FePdF6 (P-1); r²SCAN+U; net spin moment 0.12 μ_B/atom
cubic Rb3SbS3 (P2_13, No. 198); HSEsol; net spin moment 0.00 μ_B/atom
trigonal Nb2BTe2 (P-3m1, No. 164); optB88-vdW; net spin moment 0.00 μ_B/atom
CuGaBr2Cl2 (C2); r²SCAN+D4; net spin moment 0.00 μ_B/atom